Computed values

Crystal	Space group	Theory	Remark	Magnetic moment per formula unit [μB]
3R-CuLaO2	-	r2SCAN+rVV10	-	0.00
SbPOF8	P2_1/c, no. 14	HSE06+D3	-	0.00
Pd5HoGe	P4/mmm, no. 123	r2SCAN	4f moments left out	0.00
Y4Te3I	Cmmm	r2SCAN+rVV10	-	0.00
U2O2Cl5	Cmmm	r2SCAN	other calculations of this phase find no net moment	3.00
VTa2Ba2KO9	P-3m1, no. 164	r2SCAN	the magnetic order is undecided	0.00
Co2P2O7	P2_1/c, no. 14	PBEsol	other calculations of this phase find no net moment	6.00
L10-ordered AuFe	-	PBEsol	-	2.91
InAu2Gd2	P4/mbm, no. 127	PBEsol	-	14.49
Mg3Ag6F10	Cmmm, no. 65	r2SCAN	-	0.00
Ni2PtCo2	I4/mmm, no. 139	PBEsol	-	4.92
CoAgRuTa	Pmmm, no. 47	PBEsol	another spin order may be lower	0.76
NiFe3	Pmmm	r2SCAN	another spin order may be lower	9.29
Ti4BBi2	I4/mcm, no. 140	r2SCAN	-	0.00
GdY3Al4O12	Pm	HSE06	another spin order may be lower	7.0
wurtzite-derived Zn2SbN3	-	HSE06	-	0.00
Mg2GdCa2	I4/mmm, no. 139	PBE	-	0.00
Cr3Na2Cl8	C2/m, no. 12	r2SCAN+U+rVV10	-	0.00
TiO2	C2, no. 5	HSE06	-	0.00
Cu4AgDy	I-4m2, no. 119	r2SCAN	another spin order may be lower	4.92
Ca5SrP4	P-3m1, no. 164	LAK	-	0.00
ZnLu3N	Pm-3m, no. 221	r2SCAN	-	0.00
Sr3GeO	Pnma	r2SCAN+rVV10	-	0.00
VO(AsO4)	P1	r2SCAN+U	-	0.00
SnCu6O8	Fm-3m, no. 225	r2SCAN+U	-	0.00
YCaO2	P4/mmm, no. 123	r2SCAN+rVV10	-	0.00
Eu2SrC18	P4/mmm, no. 123	PBE+U	another spin order may be lower	13.96
RuPdF5	P-1, no. 2	r2SCAN	-	3.00
Mg3Li9Ge4	Pmm2, no. 25	PBE	-	0.00
Hf7CrSrO16	P1, no. 1	PBE0	the magnetic order is undecided	4.0
NiAu6Zn	P4/mmm	r2SCAN	-	0.07
NiPd4	I4/mmm, no. 139	PBEsol	-	1.88